- AlN(10-10) with an Al(100) overlayer, coincidence cell 2: r²SCAN+rVV10 (remark: this method failed a lab check: work of separation) work of separation 2.15 J/m²
- rhombohedral MoS2(0001) with a ZnAl2Se4(100) overlayer: r²SCAN+rVV10 work of separation 0.16 J/m², shortest distance across 3.38 Å, interface dipole -0.12 eV
- P-3m1 MgO2H2(0001) on P-3m1 SnS2(0001): r²SCAN+rVV10 work of separation 0.23 J/m², shortest distance across 2.38 Å, interface dipole -0.59 eV
- ZnO(0001)A with a GaS(0001) overlayer, coincidence cell 2: r²SCAN+rVV10 work of separation 1.08 J/m², shortest distance across 1.99 Å, interface dipole 0.252 eV
- Ta2O5(100) with a Nb3Sn(110) overlayer: r²SCAN+rVV10 (remark: this method failed a lab check: work of separation) work of separation 2.83 J/m²
- Pm-3m SrMnO3(100) on Fm-3m Mg2Si(111): r²SCAN+rVV10 work of separation 3.27 J/m², shortest distance across 1.68 Å
- F-43m CdTe(110) on Pm-3m TlBr(110): r²SCAN+rVV10 work of separation 0.280 J/m², shortest distance across 2.74 Å, interface dipole 0.457 eV
- TaMoN(001) with a MoC(10-10) overlayer: r²SCAN+rVV10 work of separation 2.36 J/m², shortest distance across 2.14 Å, contact potential 2.56 eV
- cubic GaN(111)A with an YCuO2(11-20) overlayer: r²SCAN+rVV10 work of separation 2.47 J/m², shortest distance across 1.88 Å, interface dipole 0.245 eV
- CdTe(100) with a ZrPtGe(001) overlayer: r²SCAN+rVV10 (remark: this method failed a lab check: work of separation) work of separation 1.51 J/m²
- Y2BiO2(001) with a Pt(100) overlayer, coincidence cell 3: r²SCAN+rVV10 work of separation 4.09 J/m², shortest distance across 2.76 Å, contact potential 1.77 eV
- Cu(111) with a ZrSiS(001) overlayer, coincidence cell 4: r²SCAN+rVV10 work of separation 1.39 J/m², shortest distance across 2.22 Å, contact potential -0.0611 eV
- F-43m SiGe(110) on R-3m Bi2Te3(0001): r²SCAN+rVV10 work of separation 0.615 J/m², shortest distance across 2.59 Å
- BaO(110) covered by V(110): r²SCAN+rVV10 (remark: this method failed a lab check: a work of adhesion's change between two substrates) work of separation 1.97 J/m², work of adhesion (at most twice the metal's surface energy) 1.97 J/m², contact angle 109 degrees
- Fd-3m PrMg2(110) on Pm-3m HoMg(110): r²SCAN+rVV10 work of separation 1.79 J/m², shortest distance across 3.02 Å, contact potential -0.56 eV
- MgO(100) with a hexagonal Co(0001) overlayer: r²SCAN+rVV10 (remark: this method failed a lab check: work of separation) work of separation 0.907 J/m²
- W-terminated W2B(001) covered by CuAu(101): r²SCAN+rVV10 work of separation 4.05 J/m², work of adhesion (at most twice the metal's surface energy) 2.81 J/m², contact angle 0 degrees, spacing 2.19 Å
- Ti-terminated CaTiO3(010) covered by Cu(111): r²SCAN+rVV10 (remark: this method failed a lab check: a work of adhesion's change between two substrates) work of separation 1.16 J/m², work of adhesion (at most twice the metal's surface energy) 1.16 J/m², contact angle 112 degrees
- Ag2SO4(001) with an Al4CO4(110) overlayer, coincidence cell 2: r²SCAN+rVV10 work of separation 1.27 J/m², shortest distance across 1.87 Å, interface dipole 0.381 eV
- PtSb(10-10) with a Li(110) overlayer: r²SCAN+rVV10 work of separation 1.99 J/m², shortest distance across 2.60 Å, contact potential -1.37 eV
- CaMnO3(010) with a MgTiO3(01-12) overlayer: r²SCAN+rVV10 work of separation 2.87 J/m², shortest distance across 1.85 Å, interface dipole -1.49 eV
- Ba3In2O6(001) with a Ge(110) overlayer, coincidence cell 2: r²SCAN+rVV10 work of separation 0.686 J/m², shortest distance across 1.89 Å
- Lu2Si2O7(010) with a Pd(111) overlayer, coincidence cell 3: r²SCAN+rVV10 (remark: this method failed a lab check: work of separation) work of separation 1.28 J/m²
- orthorhombic perovskite BaTiO3(100) with a ZnIn2Se4(100) overlayer: r²SCAN+rVV10 work of separation 0.306 J/m², shortest distance across 2.81 Å, interface dipole -0.518 eV
- Fm-3m HfO2(110) on R-3 CaMgC2O6(10-11): r²SCAN+rVV10 work of separation 1.34 J/m², shortest distance across 2.17 Å, interface dipole 0.453 eV
- AlGa3N4(010) [wurtzite (11-20)] with a Ta2Te3(20-1) overlayer: r²SCAN+rVV10 (remark: this method failed a lab check: work of separation) work of separation 0.35 J/m²
- Zr-terminated CaZrO3(010) covered by Cu(111): r²SCAN+rVV10 (remark: this method failed a lab check: a work of adhesion's change between two substrates) work of separation 1.17 J/m², work of adhesion (at most twice the metal's surface energy) 1.17 J/m², contact angle 112 degrees
- Ti2GaN(10-10) with a Mo(110) overlayer: r²SCAN+rVV10 work of separation 2.74 J/m², shortest distance across 2.61 Å, contact potential 0.80 eV
- SrZn2P2(0001) with a Gd2BiO2(101) overlayer: r²SCAN+rVV10 (remark: this method failed a lab check: work of separation) work of separation 1.17 J/m²
- CuTe(001) with a Cu(100) overlayer, coincidence cell 2: r²SCAN+rVV10 work of separation 1.12 J/m², shortest distance across 2.66 Å, contact potential -0.0316 eV
- BP(110) with an ErMg(110) overlayer: r²SCAN+rVV10 (remark: this method failed a lab check: work of separation) work of separation 2.97 J/m²
- Mg3P2(110) with a ZrTe2(0001) overlayer: r²SCAN+rVV10 (remark: this method failed a lab check: work of separation) work of separation 0.376 J/m²